We ran r²SCAN+rVV10 with HSE06 band edges on Pa-3 ZnSe2(100) on P42/mnm FeF2(001) and found that its hole barrier from ZnSe2 into FeF2 is 0.81 eV and its electron barrier from FeF2 into ZnSe2 is -1.25 eV.
When wolframite NiWO4(120) on a monoclinic BiVO4(010) substrate is calculated with r²SCAN+rVV10 with HSE06 band edges, the hole barrier from NiWO4 into BiVO4 is 0.107 eV and the electron barrier from BiVO4 into NiWO4 is 0.855 eV.
We ran r²SCAN+rVV10 with HSE06 band edges on P4/nmm NaMgAs(001) on R3m GeTe(11-20) and found that its hole barrier from NaMgAs into GeTe is -0.246 eV and its electron barrier from GeTe into NaMgAs is 0.804 eV.
When zinc-blende AlSb(110) on a chalcopyrite CuAlTe2(110) substrate, fit 2 is calculated with r²SCAN+rVV10 with dielectric-dependent hybrid r²SCAN band edges (remark: this method missed its lab check), the hole barrier from AlSb into CuAlTe2 is 0.31 eV and the electron barrier from CuAlTe2 into AlSb is -0.25 eV.